Calculated properties

crystal  space group  case  method  remark  result  experiment
CuInSn  F-43m  +2% uniaxial strain along [100], other dimensions held  MVS  -  density of states within about 0.2 eV of the Fermi level 0.333 states/eV per atom; mean Fermi velocity 11.52 10⁵ m/s  -
Zr2NiZn3  P63/mmc  (10-10) surface, 4.4 Å film  PBEsol  -  density of states within about 0.2 eV of the Fermi level 1.002 states/eV per atom  -
CaCd₂GeSi  I4mm  -  LDA  -  density of states within about 0.2 eV of the Fermi level 0.391 states/eV per atom  -
CoNi2Sn3  P-3m1  -  r2SCAN  -  density of states within about 0.2 eV of the Fermi level 0.439 states/eV per atom; shear modulus (Hill average) 14.46 GPa; Young's modulus (Hill average) 41.84 GPa; elastic constant C11 147.4 GPa; elastic constant C12 121.7 GPa; elastic constant C13 123.6 GPa  -
ordered Ba₀.₅Sr₀.₅PtPb₃  Amm2  on the lattice of BaSrPt2Sn6  r2SCAN+SOC  -  density of states within about 0.2 eV of the Fermi level 0.299 states/eV per atom  -
Mg₂NbO₃  P3̄m1  -  rSCAN  -  density of states within about 0.2 eV of the Fermi level 0.159 states/eV per atom  -
L12 FePt₃  -  -  mBEEF  not the ground state  density of states within about 0.2 eV of the Fermi level 0.834 states/eV per atom; mean Fermi velocity 4.147 10⁵ m/s; spin polarisation near the Fermi level -21.18 %; largest spin moment on one atom 3.493 μB  ordered moment 3.3 μB (for Fe)
Y₂GeS  R3̄m  -  HSEsol  -  density of states within about 0.2 eV of the Fermi level 0.180 states/eV per atom; mean Fermi velocity 5.791 10⁵ m/s  -
Sc₆Ga₂C  Fm3̄m  -  PBEsol  doubtful: the average over energy may be far from the value at the Fermi level itself, and can even change the other way  density of states within about 0.2 eV of the Fermi level 0.776 states/eV per atom  -
MoP2  C2/m  -  vdW-DF  -  density of states within about 0.2 eV of the Fermi level 0.250 states/eV per atom  -
In₂HgTe₂  P2₁/m  -  r2SCAN  doubtful: this method may have relaxed the cell to another structure than the given one  density of states within about 0.2 eV of the Fermi level 0.353 states/eV per atom  -
Au2NiGa  P4/mmm  on the lattice of Ir2NiGa  HSE06  -  density of states within about 0.2 eV of the Fermi level 0.257 states/eV per atom; largest spin moment on one atom 0.125 μB  -